DFT results

With r2SCAN+U, we obtain for CsK2PuO5 (Immm) a magnetic moment of 0.00 μB/atom.
Calculations on Sr8ZnSn2 (C2/m) with DFT-r2SCAN yield a magnetic moment of 0.17 μB/atom.
With DFT-r2SCAN, we obtain for CoNi5 (Amm2) a magnetic moment of 0.91 μB/atom.
Calculations on Bi$_7$Cu$_8$TcO$_8$Se$_8$ (P4mm) with DFT-r2SCAN (remark: the magnetic order is undecided) yield a magnetic moment of 0.12 μB/atom.
With DFT-r2SCAN, we obtain for the (110) MnPd$_4$ surface (I4/m) (t$_{film}$ = 12.9 Å) (remark: not the ground state) a magnetic moment of 1.07 μB/atom.
With r2SCAN+rVV10, we obtain for TlSb2I3 (C2/m) a magnetic moment of 0.00 μB/atom.
Calculations on Mn$_2$InP$_2$ (Cmmm) with BEEF-vdW (remark: not the ground state) yield a magnetic moment of 0.77 μB/atom.
Calculations on AcCrOsO6 (P312) with r2SCAN+U yield a magnetic moment of 0.00 μB/atom.